Within PBEsol, orthorhombic Li₃PSe₄ (No. 31) (-2.4% biaxial strain in the (010) plane, other dimensions held) is found to have a mean in-plane stress, positive in tension of -1.581 GPa.